- Ca2Pt3Si5 in Ibam, orthorhombic: DFT (r2SCAN) interband ε2 (0.5 eV) 85, interband ε2 (0.75 eV) 46, interband ε2 (1 eV) 32, interband ε2 (1.25 eV) 26, interband ε2 (1.5 eV) 18, interband ε2 (2 eV) 12
- orthoferrite TbFeO3: HSEsol (remark: of the electrons alone, at long wavelengths) refractive index 2.25, birefringence 0.0476
- Bi2GeS4 in R-3m: r2SCAN+rVV10 and r2SCAN mean electronic permittivity 14.24
- CaTiPt2Zn in I-4m2, tetragonal: DFT (r2SCAN) unscreened plasma energy of free electrons 3.15 eV, least unscreened plasma energy over polarisations 2.90 eV, lowest plasmon 10.93 eV, sunlight absorbed by an opaque piece 49 %, daylight through a 10 nm film 30 %, width of hyperbolic range 0.00 eV
- ScNbFe3Ni in R3m, rhombohedral: DFT (r2SCAN) bulk modulus 148 GPa
- Ba2ScInS5(010) surface in Cmc21, orthorhombic, terminated by S over InS, from the bulk band edges: hybrid DFT (HSE06) surface ionization energy 6.6 eV
- non-crystalline Sn-Si-In-O (cation ratio Sn:Si:In = 56:23:21): r2SCAN+rVV10 (remark: a learned potential made the glass; this method failed its lab check; its conductivities tend to be low) Allen-Feldman thermal conductivity at 300 K 0.687 W/(m K), thermal diffusivity at 300 K 0.296 mm²/s
- MnCoIrGa in F-43m: DFT (r2SCAN) electrons per atom (filled shells, Mn 3d) 5.6, band centre from the Fermi level (filled shells, Mn 3d) -2.97 eV, electrons per atom (filled shells, Co 3d) 7.8, band centre from the Fermi level (filled shells, Co 3d) -2.25 eV, electrons per atom (filled shells, Ir 5d) 8.1, band centre from the Fermi level (filled shells, Ir 5d) -3.40 eV
- HfTi2N(100) surface in Cmmm, orthorhombic: DFT (r2SCAN) work function 4.2 eV
- Sr2PdCuSb2 in P-6m2: r2SCAN+rVV10 interband ε2 (3 eV) 8.2, interband ε2 (5 eV) 6.2
- ScPd3 in P63/mmc, hexagonal: DFT (r2SCAN) quadrupole coupling size (Pd) 79.3 MHz, highest NQR line (Pd) 23.3 MHz
- HfGeS4 in Cmc21, orthorhombic: r2SCAN+rVV10 vibrational free energy (50 K) 42 meV/atom, vibrational free energy (100 K) 39 meV/atom, vibrational free energy (200 K) 24 meV/atom, vibrational free energy (298 K) 0.0 meV/atom, vibrational free energy (600 K) -116 meV/atom, vibrational free energy (1000 K) -328 meV/atom
- LaAuSnTe3 in Cmcm, orthorhombic: r2SCAN+rVV10 energy of formation -0.8 eV per atom
- Sr2Pt5Si4 in Fmmm, orthorhombic: DFT (r2SCAN) plasma frequency 3.87 eV, rms Fermi velocity 4.81 ×10⁵ m/s, resistivity times mean free path 17.4 ×10⁻¹⁶ Ω m², lowest plasma frequency 2.82 eV, highest plasma frequency 5.31 eV, resistivity times mean free path along best axis 10.7 ×10⁻¹⁶ Ω m²
- KScGeCl6 in P-31c: hybrid DFT (HSE06) calculated least direct gap 4.39 eV, calculated band gap with spin-orbit coupling 4.39 eV
- Cs2Li3I5 in C2/m, monoclinic: r2SCAN+rVV10 rms displacement at 298 K (I, a) 0.179 Å, rms displacement at 298 K (I, b) 0.187 Å, rms displacement at 298 K (I, c) 0.181 Å